We ran DFT-HSE06 on a SrGa₂O₄(101̄) slab in #14 (a half layer of Sr termination above 2 O, from the bulk band edges) and found that its conduction band minimum below the vacuum level is 1.6 eV.